Crystal, Symmetry, System, Theory, Remark, Thermopower S with 1e+18 carriers/cm³ at 900 K [uV/K], Thermopower S with 1e+19 carriers/cm³ at 900 K [uV/K], Thermopower S with 1e+20 carriers/cm³ at 900 K [uV/K], Thermopower S with 1e+21 carriers/cm³ at 900 K [uV/K]
AgGaP2S6, C2, conduction-band electrons, r2SCAN + spin-orbit coupling, -, -581, -387, -213, -101
cesium yttrium cadmium selenide CsYCdSe3, Cmcm, conduction-band electrons, r2SCAN + spin-orbit coupling, -, -675, -477, -285, -122
CaTi(SO4)3, R3c, conduction-band electrons, HSE06 + spin-orbit coupling, "The electrons are so heavy that they may hop rather than move in bands, which the calculation assumes", -814, -616, -417, -217
rhombohedral barium bismuthate, R-3, conduction-band electrons, HSE06 + spin-orbit coupling, -, -194, -332, -187, -64